Simulation summary

r²SCAN run on WNi4Pt (F-43m) finished: magnetic ordering (Curie) temperature = 83 K, magnetic transition temperature from mean-field theory (MFT) = 127 K, Weiss constant θ = 127 K, spin-wave bandwidth = 328 meV
r²SCAN+U run on GaCrF6 (R-3, No. 148) finished: magnetic ordering (Curie) temperature = 4.1 K, magnetic transition temperature from mean-field theory (MFT) = 5.2 K, Weiss constant θ = 5.2 K, spin-wave bandwidth = 1.2 meV, spin wave stiffness parameter Dsw = 3.8 meV Å², micromagnetic exchange stiffness = 0.05 pJ/m